- NiAu5 [C2/m]: r2SCAN meta-GGA G 23.2 GPa, Young's modulus E 66.3 GPa, Poisson ratio 0.43, theoretical density 17.5 g/cc, Ranganathan–Ostoja-Starzewski anisotropy index 5.0
- Al3BC3 [P63/mmc]: r2SCAN meta-GGA G 62 GPa, Young's modulus E 166 GPa [expt.: Al3BC3 (phase not stated): shear modulus 64 GPa (ceramic), Young's modulus 163 GPa (ceramic)]
- C10H9ClO3 [P-1]: r2SCAN+rVV10 G 6.0 GPa, Young's modulus E 16.0 GPa, Poisson ratio 0.32, theoretical density 1.60 g/cc, bulk modulus under hydrostatic loading 13.3 GPa, Ranganathan–Ostoja-Starzewski anisotropy index 5.6
- Pt3Bi4Te2 [P21]: r2SCAN+rVV10 G 39 GPa, Young's modulus E 104 GPa